Computed values

Cr2MoO6Y (space group R3) / r2SCAN+U / VB effective density of states at room temperature 6.7e+20 cm⁻³ / splitting between the top valence band and the next same-spin band 0.07 eV / splitting between the highest spin-up and highest spin-down valence states 0.42 eV
N7NpPa3 (space group Cmcm) / r2SCAN / VB effective density of states at room temperature 9.5e+20 cm⁻³ / splitting between the top valence band and the next same-spin band 0.00 eV / splitting between the highest spin-up and highest spin-down valence states 0.15 eV
Ca2CrO6W (space group P-1) / r2SCAN+U / VB effective density of states at room temperature 3.2e+20 cm⁻³ / splitting between the top valence band and the next same-spin band 0.01 eV / splitting between the highest spin-up and highest spin-down valence states 1.32 eV
CrSnO4 (space group C2/m) / r2SCAN+U / VB effective density of states at room temperature 4.5e+19 cm⁻³ / splitting between the top valence band and the next same-spin band 0.64 eV / splitting between the highest spin-up and highest spin-down valence states 0.48 eV
AgMnO7V2 (space group C2) / r2SCAN+U / VB effective density of states at room temperature 1e+20 cm⁻³ / splitting between the top valence band and the next same-spin band 0.58 eV / splitting between the highest spin-up and highest spin-down valence states 0.07 eV
EuMo2O8Tl (space group P4/nnc) / r2SCAN / VB effective density of states at room temperature 2.1e+20 cm⁻³ / splitting between the top valence band and the next same-spin band 0.00 eV / splitting between the highest spin-up and highest spin-down valence states 0.11 eV
F6FeRe (space group C2/m) / r2SCAN+U / VB effective density of states at room temperature 3.2e+20 cm⁻³ / splitting between the top valence band and the next same-spin band 0.30 eV / splitting between the highest spin-up and highest spin-down valence states 2.21 eV
F4Fe3O2 (space group C2) / r2SCAN+U / VB effective density of states at room temperature 1.7e+21 cm⁻³ / splitting between the top valence band and the next same-spin band 0.25 eV / splitting between the highest spin-up and highest spin-down valence states 1.21 eV
C16H24Cl4CuN2 (space group C2) / r2SCAN+rVV10 / VB effective density of states at room temperature 4.3e+20 cm⁻³ / splitting between the top valence band and the next same-spin band 0.64 eV / splitting between the highest spin-up and highest spin-down valence states 0.39 eV
MnO16P4V3 (space group Pm) / r2SCAN+U / VB effective density of states at room temperature 2.1e+20 cm⁻³ / splitting between the top valence band and the next same-spin band 0.03 eV / splitting between the highest spin-up and highest spin-down valence states 1.96 eV
As6Ba2Cu7O24 (space group P-1) / r2SCAN / VB effective density of states at room temperature 3.6e+20 cm⁻³ / splitting between the top valence band and the next same-spin band 0.01 eV / splitting between the highest spin-up and highest spin-down valence states 0.31 eV